Simulation summary

| crystal | symmetry | method | result |
|---|---|---|---|
| monoclinic LiAg$_{3}$Ir$_{2}$O$_{6}$ | C2/m | DFT-HSE06 | total spin moment per formula unit 2.00 μB |
| hexagonal Ca$_{2}$Rh$_{6}$Pt$_{3}$B$_{6}$ | P6/mmm | DFT-r2SCAN | total magnetic moment per formula unit 0.00 μB |